Calculated properties

* NaCl-type YAs: GGA-PBEsol conventional cell volume (Z = 4) 190.0 Å³
* Y3Ni3Zn2N2 (R-3m): r²SCAN unit cell volume (hexagonal axes, Z = 6) 943.9 Å³
* BeCd3Se4 (P-43m): PBEsol+D3(BJ) unit cell volume 193.1 Å³, number of atoms in the cell 8
* VFe<sub>4</sub>AlGe<sub>2</sub> (R-3m): PET-OMat-S (machine-learned potential) volume of the unit cell (hexagonal axes, Z = 3) 278.6 Å³, volume per atom 11.61 Å³
* Sc10ZrO2N10 (C2/m): r²SCAN cell volume V (Z = 2) 542.8 Å³
* antifluorite K<sub>2</sub>S: PET-OMat-S (machine-learned potential) unit-cell volume 416.8 Å³, number of formula units Z 4, volume per atom 34.74 Å³
* InNiSe2 (P-6m2): SOGGA volume of the unit cell 82.37 Å³, number of formula units Z 1
* RbBr3 (P-1): r²SCAN+SOC cell volume V (Z = 2) 339.1 Å³
* NaCrSe<sub>2</sub> (R-3m): MACE-MPA-0 (machine-learned potential) cell volume V (hexagonal axes, Z = 3) 255.2 Å³, volume per atom 21.27 Å³
* LaYNi<sub>4</sub>In<sub>2</sub> (P-6m2): LDA unit cell volume 140.0 Å³, number of formula units Z 1
* GdScO<sub>3</sub> (Pnma): GGA-PBEsol volume of the conventional unit cell 245.9 Å³, number of formula units Z 4
* BaSr<sub>2</sub>Zr<sub>3</sub>O<sub>9</sub> (P4/mmm): MACE-MPA-0+D3(BJ) (machine-learned potential) conventional cell volume (15 atoms) 221.3 Å³